First-principles data

Within r2SCAN+SOC, SnZrCl6 (P-31c, trigonal) is found to have a valence-band spin-splitting energy of 0.00 meV, a valence-band spin-splitting coefficient α of 0.00 eV Å, a spin-orbit-induced spin splitting in the conduction band of 0.00 meV and a conduction-band spin-splitting coefficient α of 0.00 eV Å.

Within r2SCAN+SOC, Cs3Sn2Br7 (I4/mmm) is found to have a valence-band spin-splitting energy of 0.00 meV, a valence-band spin-splitting coefficient α of 0.00 eV Å, a spin-orbit-induced spin splitting in the conduction band of 0.00 meV and a conduction-band spin-splitting coefficient α of 0.00 eV Å.